First-principles data

- Li2Ca5Sc4O10 [R-3m, no. 166]: r2SCAN conventional cell volume (hexagonal axes) 820.3 Å³, number of atoms in the cell 63, volume per atom 13.02 Å³
- B2 ScPt [Pm-3m, no. 221]: PET-OMATPES (a learned potential that was trained on r²SCAN), at its own relaxed structure and not DFT's conventional cell volume (2 atoms) 35.60 Å³
- hcp hafnium: PBE conventional cell volume 44.85 Å³, number of atoms in the cell 2, volume per atom 22.42 Å³
- C54 titanium disilicide [Fddd, no. 70]: optB88-vdW conventional cell volume (24 atoms) 344.8 Å³
- In2SeCl4 [I4/mmm, no. 139]: r²SCAN+SOC conventional cell volume (14 atoms) 434.4 Å³
- BaNi10P6 [Cmce, no. 64]: r2SCAN conventional cell volume (Z = 4) 896.9 Å³
- In4AlAs5 [R3m, no. 160]: r2SCAN conventional cell volume (hexagonal axes) 819.1 Å³, number of formula units Z 3, volume per atom 27.30 Å³
- Zr2NbCN [C2, no. 5]: HSE12s conventional cell volume (20 atoms) 277.2 Å³
- Ba2SnMo2N4 [P1, no. 1]: r2SCAN conventional cell volume (Z = 2) 377.1 Å³
- SbP4O12 [P21]: r2SCAN conventional cell volume (34 atoms) 446.4 Å³
- RbMg4P2As [P4/mmm, no. 123]: r²SCAN+SOC conventional cell volume (Z = 1) 200.7 Å³
- rock-salt lead telluride [Fm-3m, no. 225]: r²SCAN+rVV10 conventional cell volume 273.4 Å³, number of formula units Z 4, volume per atom 34.17 Å³
- α-SnS [Pnma]: LDA conventional cell volume 181.6 Å³, number of formula units Z 4
- Bi2AsSe2 [C2/m, no. 12]: r2SCAN conventional cell volume 575.0 Å³, number of formula units Z 4, volume per atom 28.75 Å³
- Nb8InSb [P4/mmm, no. 123]: r2SCAN conventional cell volume (10 atoms) 187.4 Å³, volume per atom 18.74 Å³
- HoCrO4Br [P-1, no. 2]: r²SCAN+U conventional cell volume (Z = 2) 225.8 Å³
- LiAlSi3O8 [P-1, no. 2]: r2SCAN conventional cell volume (Z = 2) 305.0 Å³
- BaCaNI [R3m, no. 160]: r2SCAN conventional cell volume (hexagonal axes, Z = 3) 323.9 Å³, volume per atom 26.99 Å³
- Hf3Be3C5 [R3m, no. 160]: r2SCAN conventional cell volume (hexagonal axes, 33 atoms) 348.2 Å³
- Pb3CdS2Se2 [R-3m]: HSE06 conventional cell volume (hexagonal axes, Z = 3) 628.4 Å³, volume per atom 26.18 Å³
- NiPt [Amm2, no. 38]: PBEsol conventional cell volume 155.5 Å³, number of atoms in the cell 12
- BaIn2P2 [R-3m]: LDA conventional cell volume (hexagonal axes) 397.5 Å³, number of atoms in the cell 15, volume per atom 26.50 Å³
- YCuGa3 [I-4m2, no. 119]: r2SCAN conventional cell volume (Z = 2) 175.1 Å³
- skippenite (Bi2Se2Te) [R-3m]: PBE+D3(BJ) conventional cell volume (hexagonal axes, 15 atoms) 448.9 Å³, volume per atom 29.93 Å³
- Lu3Ni [Cmcm]: PBE conventional cell volume (Z = 4) 387.5 Å³
- InGa4Sb5 [Cm, no. 8]: PET-OMat-S (machine-learned potential) conventional cell volume 626.4 Å³, number of formula units Z 2
- Sr6BiAl(BO3)6 [R-3]: r2SCAN conventional cell volume (hexagonal axes) 1186 Å³, number of atoms in the cell 96
- Zn2MoO4(SeO3) [P21, no. 4]: r²SCAN0 conventional cell volume 302.3 Å³, number of atoms in the cell 22
- SmCrO3 [Pnma]: PBE+U conventional cell volume 235.6 Å³, number of atoms in the cell 20
- ordered Mg0.5Cd0.25Zn0.25O [Amm2, no. 38]: MACE-MPA-0 (machine-learned potential) conventional cell volume 224.2 Å³, number of atoms in the cell 16
- K3Be2F7 [C2221, no. 20]: r²SCAN+rVV10 conventional cell volume (48 atoms) 710.9 Å³
- IrAsTe [P213, no. 198]: PBEsol conventional cell volume (Z = 4) 234.3 Å³